Computed values

## huntite-type yttrium gallium borate, temperature: 300, grain: 20
DFT (PBEsol) results
lattice thermal conductivity in its best direction at 300 K by the Boltzmann equation in PBEsol: 4.40 W/(m K)
mean lattice thermal conductivity with one isotope of each element at 300 K by the Boltzmann equation in PBEsol: 3.63 W/(m K)
share of the heat-carrying phonons' scattering that is by four-phonon collisions at 300 K by the Boltzmann equation in PBEsol: 18.3 %
free path beyond which half of the heat is carried at 300 K by the Boltzmann equation in PBEsol: 6.9 nm
lattice thermal conductivity along a at 300 K by the Boltzmann equation in PBEsol: 3.19 W/(m K)
lattice thermal conductivity along b at 300 K by the Boltzmann equation in PBEsol: 3.19 W/(m K)

## Hg2S3TeZn2 (C2, #5), temperature: 300
DFT (PBEsol) results
lattice thermal conductivity in its best direction at 300 K by the Boltzmann equation in PBEsol: 1.18 W/(m K)
mean lattice thermal conductivity with one isotope of each element at 300 K by the Boltzmann equation in PBEsol: 1.17 W/(m K)
share of the heat-carrying phonons' scattering that is by four-phonon collisions at 300 K by the Boltzmann equation in PBEsol: 31.4 %
free path beyond which half of the heat is carried at 300 K by the Boltzmann equation in PBEsol: 37.7 nm
lattice thermal conductivity along a at 300 K by the Boltzmann equation in PBEsol: 1.16 W/(m K)
lattice thermal conductivity along b at 300 K by the Boltzmann equation in PBEsol: 1.16 W/(m K)